First-principles data

| Formula | Symmetry | Method | Remark | Energy of mixing from Pb3ZnSTe3 and Pb3ZnSSe3 in the Amm2 structure [meV/atom] |
|---|---|---|---|---|
| Pb₃SSe₂TeZn | Amm2 | DFT (PBEsol) | doubtful: the cell and its end members may not have kept one structure | 28.96 |